## Fe₂IrCu (Cmmm)
DFT-r2SCAN results
Fe spin moment magnitude (with SOC): 3.13 Bohr magnetons

## P4₂/mnm CrO₂ (110) with an I4/mmm Pt₂Si (112) overlayer
r2SCAN+rVV10 results
ideal work of separation: 1.92 J m⁻²
shortest nearest-neighbor distance across the interface: 1.67 angstrom
contact potential difference: -0.655 eV

## BaNb2O3(PO4)2 (R-3m), holes
r2SCAN with spin–orbit coupling results
thermoelectric power at 600 K and a carrier density of 1e+18 cm⁻³: 795 μV K⁻¹
thermoelectric power at 600 K and a carrier density of 1e+19 cm⁻³: 596 μV K⁻¹
thermoelectric power at 600 K and a carrier density of 1e+20 cm⁻³: 398 μV K⁻¹
thermoelectric power at 600 K and a carrier density of 1e+21 cm⁻³: 198 μV K⁻¹

## ErMn2Si2 (I4/mmm), (001) surface, ending in half a plane of Er over Si
DFT-r2SCAN results
Er surface-atom displacement along the outward normal, referenced to the slab center: -0.28 angstrom

## NiIr2Zn (Cm)
DFT-r2SCAN results
lightness in the CIE L*a*b* color space: 84
CIE 1976 a* coordinate: 0.00
b*: 3
metric chroma C*_ab: 3

## Zr2WAu (P4/mmm)
SevenNet-l3i5 (machine-learned potential) results
E_f: -0.23 eV/atom

## ZrTi₃Ge₂ (I4mm)
DFT-r2SCAN results
product of resistivity and electron mean free path along the least favourable axis: 44.9 ×10⁻¹⁶ Ω m²

## MnIn₂CrO₆ (P1)
r2SCAN+U results
shear modulus μ: 77.6 GPa
Young's modulus of elasticity: 204 GPa
Poisson ratio (ν): 0.31
ρ_calc: 6.41 g/cm³
bulk modulus (K): 174 GPa
universal anisotropy: 0.22

## SrLaRu₂Si₂ (P4mm)
DFT-r2SCAN results
ε_2^inter(3 eV): 11
ε_2^inter(5 eV): 7.0

## cubic Y₂O₃, N_O–Hf_Y
DFT-HSE06 results
net spin magnetic moment m_s at defect charge +3: 1 Bohr magnetons
net spin magnetic moment m_s at defect charge +1: 1 Bohr magnetons
net spin magnetic moment m_s at defect charge 0: 0 Bohr magnetons
net spin magnetic moment m_s at defect charge -1: 1 Bohr magnetons

## MnV₅O₁₂ (C2)
derived from displacements and Berry phases for the dielectric response (r2SCAN+U) results
mean wavenumber of the polar vibrational modes: 97 1/cm

## amorphous Hf0.8Si0.2O1.45N0.36 on 4H-SiC
DFT-r2SCAN results
remark: a learned potential made the glass
insulator density: 7.670 g/cm³
ε_inf (insulator): 4.077

## Ca₅Al₆O₁₄ (Cmc2₁)
DFT-r2SCAN results
bulk elastic modulus: 112 GPa

## IrPd (Pmmn)
DFT-r2SCAN results
absorption cross section per unit volume of a small sphere in water from 400 to 700 nm: 7.6 μm²/μm³
absorption cross section per unit volume of a small sphere in water from 700 to 1350 nm: 1.5 μm²/μm³

## CaGeIrO₅ (C2/c)
DFT-r2SCAN results
V/N: 12.1 A^3/atom

## orthorhombic Cu2GeSe3 (Imm2), holes
r2SCAN with spin–orbit coupling results
remark: The undoped crystal's own electrons and holes change the coefficient by 10 μV/K or more up to 10²¹ per cm³ at 300 K, up to 10²¹ at 600 K and up to 10²¹ at 900 K, and the second set's often at heavier doping and lower temperature too. Those values, of which some even have their sign reversed, hang on the overlap, and on giving electrons and holes the same relaxation time. r2SCAN can close a real gap
thermoelectric power at 600 K and a carrier density of 1e+18 cm⁻³: -8 μV K⁻¹
thermoelectric power at 600 K and a carrier density of 1e+19 cm⁻³: -7 μV K⁻¹
thermoelectric power at 600 K and a carrier density of 1e+20 cm⁻³: 1 μV K⁻¹
thermoelectric power at 600 K and a carrier density of 1e+21 cm⁻³: 46 μV K⁻¹